{"formula": "YCuSe₂", "sg": "P3m1, no. 156", "xc": "DFT-HSE06", "cell volume V (Z = 1) [Å³]": 93.39}
{"formula": "Ti6CuAlGa", "sg": "P-6", "xc": "DFT-r2SCAN", "cell volume V (9 atoms) [Å³]": 145.8, "volume per atom [Å³]": 16.20}